- tetragonal SnTa8 in #139, (110) slab, 6.9 Å thick: r2SCAN mean NN distance 2.820 angstrom, vertical distance between the film's topmost and bottommost nuclei 4.748 angstrom, minimum nearest-neighbour distance 2.796 angstrom